r2SCAN+rVV10 and r2SCAN predicts that Zn$_{2}$Sn$_{2}$SbP$_{3}$ (C2) has a mean optical dielectric constant of 12.33.

r2SCAN meta-GGA gives Ho(OH)$_{2}$Cl (P2$_{1}$/m) a mean optical dielectric constant of 3.30, an average static dielectric constant of 9.8, an average polar optical phonon energy ħω_po of 47 meV and a ⟨ħω_ph⟩ of 92 meV.